Computed values

Crystal  Symmetry  Functional  Remark  Result
alpha-MnS  Fm-3m  revTPSS  in its own antiferromagnetic order  net magnetic moment per formula unit 0.00 μB
NbMoInB₂  Cmcm  r2SCAN+rVV10  -  net magnetic moment 0.00 μB/formula unit
C₁₂H₃₆Cl₁₂O₆S₆Tc₃  P-1  vdW-DF-cx  another spin order may be lower  magnetic moment 9.0 μB per formula unit
grattarolaite (Fe₃PO₇)  R3m  LDA+U  not the ground state  total magnetic moment per formula unit 15.00 μB
Sc₆IrCo₅  Cmmm  HSE12s  other calculations of this phase find no net moment  magnetic moment per formula unit 1.63 μB
1T-PtTe₂  -  vdW-DF-cx  -  total spin moment 0.00 μB per formula unit
Mn₂AsTe  P-6m2  DFT (r2SCAN)  -  total spin moment 0.00 μB per formula unit
LaCr7O12  Im-3  hybrid DFT (HSE06)  -  net moment 21.0 μB/formula unit
Li₂RuSnO₆  Pnn2  hybrid DFT (HSE06)  another spin order may be lower  net magnetic moment 2.0 μB/formula unit
CoAlGe  P4/nmm  DFT (r2SCAN)  other calculations of this phase find no net moment  magnetic moment per formula unit 0.58 μB
In₄SbAsP₂  I-4  r2SCAN+rVV10  -  total magnetic moment per formula unit 0.00 μB
MgNi₃Be₂  P6/mmm  DFT (r2SCAN)  -  magnetic moment per formula unit 0.00 μB
CrO  C2/m  r2SCAN+U  -  magnetic moment per formula unit 0.00 μB
SrNb₁₅C₈  Cm  DFT (r2SCAN)  -  total magnetic moment per formula unit 0.00 μB
NiAu₂O₂  R-3m  DFT (r2SCAN)  -  net moment 0.73 μB/formula unit
B2P3  Pm  r2SCAN+rVV10  -  magnetic moment 0.00 μB/formula unit
Sc₂OsTl  P4/mmm  DFT (r2SCAN)  -  net magnetic moment 0.00 μB per formula unit
YAuO₂(SeO₄)  P-1  r2SCAN+rVV10  -  net moment 0.00 μB/formula unit
Cu₂HfBr₆  C2/m  rev-vdW-DF2  -  total spin moment 0.00 μB/formula unit
Cs₂NpCl₆  Fm-3m  PBEsol+U  another spin order may be lower  net magnetic moment 3.00 μB per formula unit
CuIn3Te5  Cm  r2SCAN+rVV10  -  magnetic moment 0.00 μB/formula unit
PtGeTe  P2₁/c  r2SCAN+rVV10  -  net magnetic moment 0.00 μB per formula unit
Zr6FeGa5  Immm  DFT (PBEsol)  another spin order may be lower  total spin moment per formula unit 1.49 μB
CoCu₆  R-3  hybrid DFT (HSE06)  another spin order may be lower  net moment per formula unit 2.01 μB